First-principles data

formula  symmetry  system  method  remark  result
chalcopyrite MgSnP2  -  Sb-for-Sn substitution  HSE06  -  transition level above valence band (+1/0) 1.64 eV; transition level below conduction band (+1/0) 0.46 eV; transition level above valence band (0/-1) 2.00 eV; transition level below conduction band (0/-1) 0.09 eV
orthorhombic Mg2OSe  Pmmn  H interstitial defect  r2SCAN with HSE06 band edges  -  transition level above valence band (+1/-1) 2.17 eV; transition level below conduction band (+1/-1) 1.40 eV
tetragonal SrMg3TiN4  I41/a  N monovacancy, 16f lattice site located at 0.08, 0.08, 0.69  DD-RSH-CAM  -  transition level above valence band (0/-1) 3.43 eV; transition level below conduction band (0/-1) 0.64 eV
trigonal Sr3Mg2Cu2As4  P-3m1  Cu monovacancy  r2SCAN with HSE06 band edges  -  transition level above valence band (0/-1) 0.02 eV; transition level below conduction band (0/-1) 0.98 eV
monoclinic C7H10N2  P21/c  H monovacancy  HSE06  further charges may be stable  transition level above valence band (0/-1) 1.90 eV; transition level below conduction band (0/-1) 2.40 eV
BiAsO4  P21/c  Mo on As's site  DD-RSH-CAM  further charges may be stable  transition level above valence band (+1/-2) 4.13 eV; transition level below conduction band (+1/-2) 1.69 eV; transition level above valence band (-2/-3) 5.70 eV; transition level below conduction band (-2/-3) 0.12 eV
Na3Cd2AsO6  C2/m  V on Cd's site  DD-RSH-CAM  further charges may be stable  transition level above valence band (+3/+2) 1.01 eV; transition level below conduction band (+3/+2) 3.56 eV; transition level above valence band (+2/+1) 1.36 eV; transition level below conduction band (+2/+1) 3.21 eV
rhombohedral MgZnO2  R-3m  N-for-O substitution  r2SCAN with HSE06 band edges  -  transition level above valence band (+1/0) 1.24 eV; transition level below conduction band (+1/0) 3.23 eV; transition level above valence band (0/-1) 1.89 eV; transition level below conduction band (0/-1) 2.58 eV